Computed values

compound; symmetry; functional; max. principal κL (300 K, BTE, r2SCAN) [W m⁻¹ K⁻¹]
BaYCuTe3; Cmcm; r2SCAN+rVV10; 2.53
Al4Rh2O9; P63/mcm; r2SCAN meta-GGA; 35.04
CuGa2AsSe2; I-4m2; r2SCAN meta-GGA; 10.79
BaTe2; I4/mcm; r2SCAN meta-GGA; 1.42